DFT results

cubic Al3 Mg1 Pd4 in Im-3m, no. 229 | PET-OMAD-S (machine-learned potential) | volume of the unit cell: 229.4 Å³ | number of atoms in the cell: 16
monoclinic Au2 Bi3 in C2/c, no. 15 | r²SCAN+rVV10 | volume of the unit cell (Z = 4): 550.8 Å³
α-BeCl2 in Ibam | r²SCAN+rVV10 | volume of the unit cell: 260.0 Å³ | number of formula units Z: 4
Au2Sn in P4/nmm | MACE-MPA-0 (machine-learned potential) | volume of the unit cell: 127.5 Å³ | number of formula units Z: 2
hexagonal Ge2 K1 O9 V3 in P6_3/mmc, no. 194 | PBE+U | volume of the unit cell: 429.9 Å³ | number of formula units Z: 2
CrB-type strontium monosilicide | r²SCAN | volume of the unit cell: 221.4 Å³ | number of atoms in the cell: 8 | volume per atom: 27.68 Å³
orthorhombic lithium magnesium germanate in Pmn2_1, no. 31 | r²SCAN | volume of the unit cell: 171.7 Å³ | number of atoms in the cell: 16
hexagonal Ge2 Mn1 Ti6 in P-62m, no. 189 | r²SCAN | volume of the unit cell: 143.6 Å³ | number of formula units Z: 1
cubic Ge4 Pd1 Pt3 Ti4 in P-43m, no. 215 | AM05 | volume of the unit cell: 205.7 Å³ | number of formula units Z: 1
monoclinic Cd1 Mg1 O4 Zn2 in Pm, no. 6 | WC | volume of the unit cell (8 atoms): 103.7 Å³ | volume per atom: 12.96 Å³
tetragonal Co2 Mg1 N1 Ni1 in P4/mmm, no. 123 | GGA-PBEsol | volume of the unit cell (5 atoms): 52.22 Å³
InAlB2N4 in Pm | GGA-PBEsol | volume of the unit cell: 71.95 Å³ | number of atoms in the cell: 8
cubic Ba1 F6 Na1 Rb2 in Fm-3m, no. 225 | vdW-DF-cx | volume of the unit cell (Z = 4): 832.5 Å³ | volume per atom: 20.81 Å³
corundum-type indium(III) sulfide | PET-OMat-S (machine-learned potential) | volume of the unit cell (hexagonal axes, 30 atoms): 687.8 Å³ | volume per atom: 22.93 Å³
La4PbSb2 in I-42d | GGA-PBE | volume of the unit cell (28 atoms): 935.8 Å³
Mg5In2Sn in I4/mmm | r²SCAN | volume of the unit cell: 359.5 Å³ | number of atoms in the cell: 16